DFT results

Calculations on Ir on Hf's site in amorphous HfSiO4 with HSE (remark: this method failed its lab check; a learned potential made the glass) yield a standard deviation of the (+1/0) trap level above E_V among sites of 0.33 eV, a standard deviation of the (0/-1) trap level above E_V among sites of 0.29 eV, a standard deviation of the (-1/-2) trap level above E_V among sites of 0.66 eV, a standard deviation of the (-2/-3) trap level above E_V among sites of 0.29 eV and a standard deviation of the (-1/-3) trap level above E_V among sites of 0.33 eV.

With HSE, we obtain for H on O's site in amorphous Si4O5N2 (remark: this method failed its lab check in oxides; a learned potential made the glass; HSE06 spreads holes too much in silica) a standard deviation of the (+1/0) trap level above E_V among sites of 0.98 eV, a standard deviation of the (0/-1) trap level above E_V among sites of 0.65 eV and a standard deviation of the (+1/-1) trap level above E_V among sites of 0.39 eV.